First-principles data

half-Heusler ZrRhSb, N_Sb by r2SCAN with HSE06 band edges -> zero-phonon line (ZPL) for hole capture at q = -2 0.79 eV, lattice relaxation energy for hole capture by the -2 charge state 0.18 eV, ⟨ħω⟩ (h⁺ capture, initial q = -2) 15 meV, lower bound on the Huang–Rhys factor S for hole capture in charge state -2 11.9, classical activation energy for non-radiative capture of a hole by the defect with charge -2 0.52 eV, vertical emission energy for radiative hole capture by the -2 state 0.61 eV